DFT results

Sc2MgO (R3m) | r²SCAN | absorptive part of the interband relative permittivity at 3 eV: 6.1 | absorptive part of the interband relative permittivity at 5 eV: 5.3
Ba2CuSb3 (Fmmm) | r2SCAN+rVV10 | absorptive part of the interband relative permittivity at 0.5 eV: 31 | absorptive part of the interband relative permittivity at 0.75 eV: 15 | absorptive part of the interband relative permittivity at 1 eV: 14 | absorptive part of the interband relative permittivity at 1.25 eV: 11 | absorptive part of the interband relative permittivity at 1.5 eV: 11 | absorptive part of the interband relative permittivity at 2 eV: 15
Hf2Ti (Pnma) | r²SCAN | absorptive part of the interband relative permittivity at 3 eV: 13 | absorptive part of the interband relative permittivity at 5 eV: 6.9
hexagonal close-packed Pd | r²SCAN | absorptive part of the interband relative permittivity at 0.5 eV: 77 | absorptive part of the interband relative permittivity at 0.75 eV: 51 | absorptive part of the interband relative permittivity at 1 eV: 38 | absorptive part of the interband relative permittivity at 1.25 eV: 30 | absorptive part of the interband relative permittivity at 1.5 eV: 24 | absorptive part of the interband relative permittivity at 2 eV: 19
Ho2MgGe2 (P4/mbm) | r²SCAN | absorptive part of the interband relative permittivity at 3 eV: 15 | absorptive part of the interband relative permittivity at 5 eV: 9.0
Ca3Au4In (R-3m) | r²SCAN | absorptive part of the interband relative permittivity at 3 eV: 5.7 | absorptive part of the interband relative permittivity at 5 eV: 4.8
Y3Cu11 (Immm) | r²SCAN | absorptive part of the interband relative permittivity at 3 eV: 9.1 | absorptive part of the interband relative permittivity at 5 eV: 5.0
SrCa2AlO (P4/mmm) | r²SCAN | absorptive part of the interband relative permittivity at 3 eV: 9.5 | absorptive part of the interband relative permittivity at 5 eV: 3.5